DFT results

## GaFe5 (Cmmm, #65)
DFT-PBEsol results
cell volume V: 135.6 Å³
number of formula units Z: 2

## Ga3Ru2Y (Cmcm, #63)
DFT (r2SCAN) results
unit cell volume: 414.7 Å³
number of formula units Z: 4